Simulation summary

monoclinic MnNiCd2O4 (space group No. 13), temperature: 300 by Boltzmann equation in r2SCAN+U (remark: without scattering by spins) => mean lattice thermal conductivity in r2SCAN+U at 300 K 6.57 W/(m K), lattice thermal conductivity in its worst direction at 300 K by the Boltzmann equation in r2SCAN+U 6.25 W/(m K), ratio of the best direction's lattice thermal conductivity to the worst's at 300 K by the Boltzmann equation in r2SCAN+U 1.11
orthorhombic EuN2H14B2 (space group No. 60) by r2SCAN+rVV10 => calculated layer band gap 1.08 eV
AlB2-type Zn2Sc, neutral vacant Zn site (Va_Zn), 36-atom cell by GGA-PBEsol => density of states within about 0.4 eV of the Fermi level 0.730 states/eV per atom
B19 IrW (101) surface, W termination above Ir by r²SCAN => surface energy 3.5 J/m2
triclinic C8H10Br2N6O2Zn (space group No. 2) by HSE => calculated least direct gap 4.52 eV, calculated band gap with spin-orbit coupling 4.49 eV
R-3c Al6Ge5(10-11) on Pnnm RuP2(010) by r2SCAN+rVV10 => shortest distance across 2.37 Å
orthorhombic Pr2Li2Ge3 (space group No. 63) by r²SCAN => states at the Fermi level per eV per atom of its element (Pr 5d) 0.30, states at the Fermi level per eV per atom of its element (Ge 4s) 0.007, states at the Fermi level per eV per atom of its element (Ge 4p) 0.14
AuSiP (space group R3m), electrons by HSE06 + spin-orbit coupling => highest power factor over relaxation time (300 K) 9.6 ×10¹⁰ W/(m K² s), highest power factor over relaxation time (600 K) 30 ×10¹⁰ W/(m K² s), highest power factor over relaxation time (900 K) 55 ×10¹⁰ W/(m K² s)
C7H7CuNO6 (space group C2/c) by r2SCAN+rVV10 => electrons per atom (filled shells, C 2p) 2.4, band centre from the valence band top (filled shells, C 2p) -5.64 eV, electrons per atom (filled shells, O 2p) 4.8, band centre from the valence band top (filled shells, O 2p) -3.98 eV
Na5Ni2(CO3)2(PO4)2 (space group Pm) by r2SCAN+U => mean Bader charge (Na) 0.89 e, mean Bader charge (Ni) 1.44 e, mean Bader charge (C) 2.38 e, mean Bader charge (P) 3.87 e, mean Bader charge (O) -1.42 e
LiSi2P3 (space group Imm2), +0.75% shear strain between [001] and [100] by r²SCAN => calculated smallest direct gap 0.360 eV
hexagonal Co2AsTe (space group No. 187) by r²SCAN => interband ε2 (3 eV) 8.2, interband ε2 (5 eV) 13
tetragonal Mn2YSi2 (space group No. 139) by SCAN => density 5.43 g/cm³, states at Fermi level 0.39 per eV per atom; vs expt.: density = 5.18 g/cm³ (ThCr2Si2 type, powder, 293 K, from lattice constants, neutron diffraction)
orthorhombic AgNa2RbO2 (space group No. 58) by MACE-MPA-0 (machine-learned potential) => lowest optical phonon at the zone centre (negative if imaginary) 42.15 cm⁻¹
orthorhombic In2Zr5Sc (space group No. 55) by r²SCAN => width of hyperbolic range 0.00 eV, mean interband ε2 from 800 to 2500 nm 51
triclinic C6H24Cl6N3Sb (space group No. 2) by r2SCAN+rVV10 shifted to the HSE06 gap => refractive index at long wavelengths 1.71, electronic permittivity 2.93, refractive index at 589 nm 1.75, birefringence at long wavelengths 0.059, birefringence at 589 nm 0.070, Abbe number 28